Computed values

* MgGa2 on Si(001): r2SCAN meta-GGA specific interfacial energy 0.83 J/m2
* MgPPd [P21/m]: r2SCAN meta-GGA ω_p 3.22 eV, rms Fermi velocity ⟨v_F²⟩^(1/2) 3.87 ×10⁵ m/s, ρ_0 × λ 19.4 ×10⁻¹⁶ Ω m², ω_p,min 2.35 eV, maximum plasma frequency 4.40 eV, resistivity–mean free path product along the best axis 10.9 ×10⁻¹⁶ Ω m²